Formula, Symmetry, Theory, Result
Cu3AsS4, P-43m, OFR2, volume of the conventional unit cell 144.4 Å³; number of formula units Z 1
ordered Cd0.8Zn0.2Te, Imm2, Stillinger-Weber (force field), volume of the conventional unit cell 655.6 Å³; number of atoms in the cell 20
Ca2Li3Ga, Cm, PET-OMat-S (machine-learned potential), volume of the conventional unit cell (Z = 2) 298.2 Å³
Hf2Ti2Al3, P6/mmm, r2SCAN, volume of the conventional unit cell (7 atoms) 123.0 Å³
Ti2TaAuHgC2, P2/m, PBEsol, volume of the conventional unit cell 193.6 Å³; number of atoms in the cell 14; volume per atom 13.83 Å³
Ba2AgWO6, I4/m, r2SCAN, volume of the conventional unit cell 291.4 Å³; number of formula units Z 2; volume per atom 14.57 Å³
AgSb3, Pm-3m, PBE+D3, volume of the conventional unit cell 101.6 Å³; number of formula units Z 1
ScSbO4, C2/m, PBEsol, volume of the conventional unit cell (24 atoms) 329.8 Å³
NiTi4S8, C2/m, r2SCAN, volume of the conventional unit cell (Z = 2) 459.2 Å³
C8H21NO4S, P-1, rVV10, volume of the conventional unit cell 562.4 Å³; number of formula units Z 2
Th2Al, I4/mcm, r2SCAN+D3(BJ)-ATM, volume of the conventional unit cell 334.0 Å³; number of formula units Z 4
PtAl4, I4/m, PET-OMAD-S (machine-learned potential), volume of the conventional unit cell (Z = 2) 151.3 Å³; volume per atom 15.13 Å³
BaSr8CaBe4Ti2N12, P4/nmm, r2SCAN, volume of the conventional unit cell 927.4 Å³; number of atoms in the cell 56
Mg4Mn4SiGe3, I4mm, SevenNet-0 (machine-learned potential), volume of the conventional unit cell 381.3 Å³; number of formula units Z 2
LaScO3, Pmm2, PBE, volume of the conventional unit cell (5 atoms) 76.00 Å³; volume per atom 15.20 Å³
CuInSi2O6, R3, r2SCAN, "volume of the conventional unit cell (hexagonal axes, Z = 3) 293.2 Å³; volume per atom 9.773 Å³"